First-principles data

Hf3ZrO8 (I-42m) by r2SCAN+rVV10 -> volume of the unit cell 265.0 Å³, number of formula units Z 2
Cs2RbCr2Cl7 (#139) by r2SCAN+U+rVV10 -> volume of the unit cell (24 atoms) 665.3 Å³